Simulation summary

monoclinic P3 Sc2 Ti1 (space group #12)
functional: DFT (r2SCAN)
theoretical band gap: 0.0 eV

cubic ordered Hf₀.₅Zr₀.₅Mo₂ (space group #216)
functional: DFT (r2SCAN)
theoretical band gap: 0.0 eV

trigonal O2 P1 Ti3 (space group #164)
functional: hybrid DFT (HSE06)
theoretical band gap: 0.0 eV

orthorhombic Au1 Ca2 La1 Se4 (space group #65)
functional: hybrid DFT (HSE06)
theoretical band gap: 1.7 eV